Q: What does r2SCAN+rVV10 give for trigonal Zn$_{2}$OS (P3, trigonal)?
A: The volume of the conventional unit cell is 1170 Å³ and the number of formula units Z is 19.

Q: What does PET-MAD-S 1.6 (machine-learned potential) give for tetragonal MoAl (P4/nmm, tetragonal)?
A: The cell volume V (Z = 2) is 60.94 Å³.

Task: estimate the PET-MAD-S 1.6 (machine-learned potential) result for In2S2Se (Immm).
Answer: cell volume (Z = 2) 245.7 Å³

Q: What does SCAN give for TiWNiAl (F-43m)?
A: The conventional cell volume is 223.0 Å³ and the number of formula units Z is 4.

Q: What does r²SCAN give for SrCa3Pt6Cu2 (R3m)?
A: The unit cell volume (hexagonal axes) is 661.7 Å³, the number of formula units Z is 3 and the volume per atom is 18.38 Å³.

Q: What does rev-vdW-DF2 give for orthorhombic ZrSi$_{2}$ (Cmcm, orthorhombic)?
A: The unit-cell volume is 202.3 Å³ and the number of formula units Z is 4.

Task: estimate the GGA-PBEsol result for CaSe3 (Aea2).
Answer: cell volume 396.8 Å³ and number of formula units Z 4

Q: What does r2SCAN+rVV10 give for orthorhombic YSc$_{4}$Sb$_{5}$ (Immm, orthorhombic)?
A: The cell volume is 521.2 Å³ and the number of atoms in the cell is 20.

Task: estimate the GGA-PBEsol result for GaAl2As2P (P3m1).
Answer: cell volume 131.7 Å³ and number of atoms in the cell 6

Q: What does MS-PBEl give for VMnFeSn (F-43m)?
A: The volume of the unit cell (Z = 4) is 208.8 Å³.

Q: What does HSE give for orthorhombic Sc$_{5}$Ga$_{3}$N$_{8}$ (Immm, orthorhombic)?
A: The conventional cell volume (32 atoms) is 341.3 Å³.

Task: estimate the LDA result for WIrO4 (Cmmm).
Answer: cell volume V 128.7 Å³, number of formula units Z 2 and volume per atom 10.72 Å³

Q: What does r²SCAN give for Na2Pd(SeO3)2 (C2/m)?
A: The cell volume is 348.0 Å³, the number of atoms in the cell is 22 and the volume per atom is 15.82 Å³.

Q: What does r2SCAN+U give for monoclinic LiNi$_{4}$O$_{5}$ (C2/m, monoclinic)?
A: The cell volume V (Z = 2) is 177.4 Å³.

Q: What does r2SCAN0 give for monoclinic Rb$_{5}$Li$_{6}$B$_{11}$O$_{22}$ (C2, monoclinic)?
A: The volume of the unit cell is 1073 Å³ and the number of formula units Z is 2.

Q: What does r²SCAN give for delta-Ni$_{2}$Al$_{3}$?
A: The volume of the unit cell is 67.58 Å³, the number of formula units Z is 1 and the volume per atom is 13.52 Å³.

Q: What does WC give for C15 TiCo2 (Fd-3m)?
A: The unit cell volume (Z = 8) is 283.4 Å³.

Task: estimate the AM05 result for trigonal CaYAu$_{2}$Sn$_{2}$ (P$\bar{3}$m1, trigonal).
Answer: unit-cell volume 139.7 Å³ and number of atoms in the cell 6

Task: estimate the BLYP result for tetragonal PdCu$_{2}$Ga (P4/mmm, tetragonal).
Answer: conventional cell volume 57.76 Å³ and number of formula units Z 1

Q: What does r²SCAN give for AuKCl₄ (C2/c)?
A: The volume of the unit cell is 668.2 Å³ and the number of atoms in the cell is 24.

Q: What does B3LYP give for spinel CdFe2O4 (Fd-3m)?
A: The unit cell volume is 679.3 Å³ and the number of formula units Z is 8.

Task: estimate the HSE result for ZnCd3O2S2 (C2).
Answer: unit cell volume (16 atoms) 303.2 Å³

Task: estimate the r²SCAN result for AlSi (P-3).
Answer: cell volume V 1476 Å³ and number of atoms in the cell 80

Task: estimate the GGA-PBEsol result for hexagonal HfFe$_{6}$Ge$_{4}$Si$_{2}$ (P6/mmm, hexagonal) (remark: doubtful).
Answer: unit-cell volume 165.0 Å³, number of atoms in the cell 13 and volume per atom 12.70 Å³

Q: What does GGA-PBE give for tetragonal Zr$_{2}$FeCoSb$_{2}$ (P$\bar{4}$m2, tetragonal)?
A: The volume of the unit cell is 115.2 Å³ and the number of formula units Z is 1.

Q: What does r²SCAN give for Rb2NiSe3 (P21/m)?
A: The volume of the conventional unit cell is 358.0 Å³ and the number of formula units Z is 2.

Q: What does r²SCAN give for YAg (Pm-3m)?
A: The unit-cell volume (Z = 1) is 47.64 Å³.

Task: estimate the rev-vdW-DF2 result for SnGeTe4 (P-3m1).
Answer: unit cell volume 177.6 Å³ and number of formula units Z 1

Task: estimate the r²SCAN result for monoclinic LuScNiSi$_{2}$ (C2/m, monoclinic).
Answer: conventional cell volume (20 atoms) 335.8 Å³ and volume per atom 16.79 Å³

Q: What does GGA-PBE give for InGa2As3 (P3m1)?
A: The unit cell volume is 154.7 Å³ and the number of atoms in the cell is 6.

Task: estimate the PET-OMat-S+D3(BJ) (machine-learned potential) result for rhombohedral Al$_{2}$SeS (R3m, rhombohedral).
Answer: unit cell volume (hexagonal axes, 24 atoms) 549.2 Å³ and volume per atom 22.88 Å³

Task: estimate the r²SCAN result for orthorhombic ScSi (Cmcm, orthorhombic).
Answer: volume of the unit cell 607.7 Å³, number of formula units Z 16 and volume per atom 18.99 Å³